| compound | space group | method | energy above the convex hull [meV atom⁻¹] | cohesive energy (E_coh) [eV/atom] | density [g/cm3] | formation energy with SOC [eV/atom] |
|---|---|---|---|---|---|---|
| sodium thallium indium bromide NaTlIn2Br8 | R32 | r2SCAN+rVV10 | 62 | 2.79 | 4.50 | -1.055 |